{"compound": "Nb4Au", "space_group": "Fmmm", "method": "DFT-r2SCAN", "volume of the unit cell (Z = 4) [Å³]": 355.5}
{"compound": "PrP5", "space_group": "P2_1/m", "method": "DFT-r2SCAN", "volume of the unit cell [Å³]": 263.0, "number of formula units Z": 2}
{"compound": "AcSeCl", "space_group": "Pnma", "method": "r2SCAN+rVV10", "volume of the unit cell [Å³]": 327.8, "number of formula units Z": 4, "volume per atom [Å³]": 27.32}
{"compound": "Zn7Rh", "space_group": "Fm-3m", "method": "PET-OMat-S (machine-learned potential)", "volume of the unit cell (Z = 4) [Å³]": 460.1}